crystal & symmetry & method & result \\
\hline
PHSF2 & P21/c & r2SCAN+rVV10 & shear elastic modulus 6 GPa; tensile modulus 16 GPa \\
RbInMo$_2$O$_8$ & P$\bar{3}$m1 & DFT-r2SCAN & electron effective mass for density of states calculations 12 m_0; N$_C$ (300 K) 1e+21 cm⁻³; energy separation between the two lowest conduction bands 0.09 eV; hole effective mass m$_p$* 3.8 m_0; hole density-of-states effective mass 11 m_0; effective density of states at the valence band edge at 300 K 9e+20 cm⁻³ \\